{"compound": "monoclinic Rb2LaYTe4", "space_group": "P2/m", "method": "r2SCAN+rVV10 shifted to the HSE06 gap", "calculated energy difference ΔE (absorption onset minus band gap) [eV]": 0.60, "photon energy hν at the 10 per micron onset of direct absorption [eV]": 2.86, "α_dir(589 nm) [per μm]": 0.00, "theoretical maximum power conversion efficiency of a 0.5 μm thick solar cell from direct absorption [%]": 7.3}